Q: What does r²SCAN give for orthorhombic SrMn2S4 in Fdd2, #43 (at T = 300 K)?
A: The phonon frequency at 50% of cumulative κ_lat (grain size 100 nm) is 48 cm-1 and the phonon frequency at 90% of cumulative κ_lat (grain size 100 nm) is 136 cm-1.

Q: What does r²SCAN+U give for K2Co(SeO3)2 in C2/m?
A: The Se–O nearest-neighbor distance is 1.70 Å, the Co–O nearest-neighbor distance is 2.13 Å and the K–O nearest-neighbor distance is 2.75 Å.

Task: estimate the r²SCAN result for cubic MgLuScIn in F-43m, #216.
Answer: crystal density 6.347 g cm⁻³, average nearest-neighbor distance ⟨dNN⟩ 3.125 Å, unit-cell edge length a 7.216 Å and average distance from the Lu site to its 8 nearest neighbors 3.125 Å

Task: estimate the r²SCAN result for triclinic Sr2CrN3 in P-1, #2 (at T = 600 K).
Answer: frequency at 50% cumulative lattice thermal conductivity 58 cm-1 and frequency at 90% cumulative lattice thermal conductivity 226 cm-1

Q: What does SevenNet-l3i5 (machine-learned potential) give for tetragonal La2Rh2Au in P4/mbm, #127?
A: The K0 is 87 GPa.

Task: estimate the r²SCAN result for BiCu3Se4 in I-42m.
Answer: λ 0.40, share of the total EPC constant due to the three lowest-frequency phonon branches 35 %, superconducting transition temperature 0.16 K, Tc (anisotropic) 0.22 K, critical temperature Tc estimated with McMillan's equation 0.21 K and Allen–Dynes Tc 0.21 K

Q: What does BEEF-vdW give for trigonal LaSc5N6 in P-3m1, #164?
A: The ΔEf is -1.7 eV per atom.

Q: What does r²SCAN give for rhombohedral Sn7S2SeTe4 in R3m, #160 (remark: doubtful: the gap is so narrow that the bands may be inverted)?
A: The mh* (harmonic average over directions) is 0.957 m₀.

Q: What does r²SCAN+rVV10 give for trigonal Sn3As2Se6 in P-3, #147?
A: The elastic modulus c15 is -1.0 GPa.

Q: What does GGA-PBEsol give for trigonal TlGa3Al2P6 in P3m1, #156?
A: The elastic-constant Debye temperature TD is 382.7 K.

Task: estimate the r²SCAN+D3 result for amorphous Ge27Si17As13Te43 (remark: a learned potential made the glass).
Answer: per-atom formation energy 0.065 eV per atom

Q: What does HSE give for cubic Cu3Ni4ZrO12 in Im-3, #204?
A: The calculated Eg (one spin channel) is 3.07 eV.

Q: What does r²SCAN with HSE06 band edges give for a TiGe2/AlGaSb2 (110) Schottky contact (remark: this method failed a lab check: a barrier's change between two contacts on one III–V crystal; this method failed a lab check: a barrier's change between two nitrides or other such compounds on Si or Ge)?
A: The Schottky barrier to the conduction band is 0.41 eV and the Schottky barrier to the valence band is 0.43 eV.

Q: What does r²SCAN give for monoclinic Au6Ge2Sb in C2/m, #12?
A: The R(450 nm) is 78 %, the R(550 nm) is 80 %, the R(633 nm) is 80 % and the R(650 nm) is 80 %.

Task: estimate the GGA-PBEsol result for tetragonal SrMg2Ir2(100) surface in I4/mmm, #139 (10.9 Å thin film).
Answer: electron work function 3.8 eV

Q: What does r²SCAN give for tetragonal NiZn4 in I4/m, #87?
A: The mean Bader charge on nickel atoms is -0.33 e and the mean Bader charge on zinc atoms is 0.08 e.